DFT results

an independent-particle absorption spectrum with spin-orbit coupling (PBE, with HSE06's shift) predicts that Br2H2IRb (Cm, No. 8) (gap: HSE06, wavelength: 589, thickness: 500) has a computed absorption onset offset E_onset − Eg including SOC of 0.07 eV, a polarization-dependent absorption edge shift including spin-orbit effects of 0.13 eV, an absorption coefficient at 589 nm with SOC of 0.00 per μm, a maximum theoretical photovoltaic efficiency of a 500 nm thick absorber layer including spin-orbit coupling of 0.0 %, an index of refraction at λ = 589 nm with spin–orbit interaction of 1.82 and a Δn (589 nm, with SOC) of 0.294.